Simulation summary

With PW91, we obtain for Li2CuCl3 in P-3m1 a unit cell volume of 102.3 Å³ and a number of atoms in the cell of 6. With DFT-r2SCAN, we obtain for orthorhombic BaPt3Ga5 in Cmcm a unit cell volume (36 atoms) of 700.9 Å³. With DFT-HSE06, we obtain for tetragonal Ni2AuCu3 in P4/mmm a unit cell volume of 74.04 Å³, a number of atoms in the cell of 6 and a volume per atom of 12.34 Å³. Calculations on monoclinic Sr2Pb2HoCu3O8 in P21/c with DFT-r2SCAN yield a unit-cell volume of 456.6 Å³ and a number of formula units Z of 2.